DFT results

DFT (r2SCAN) gives monoclinic TaAu2CsS4 in P2, no. 3 a net magnetic moment of 0.00 μB per atom.

DFT (PBE) gives monoclinic NiTm2SiO6 in P21/c, no. 14 a density of 8.36 g/cm³ and an energy above competing phases of 134 meV/atom.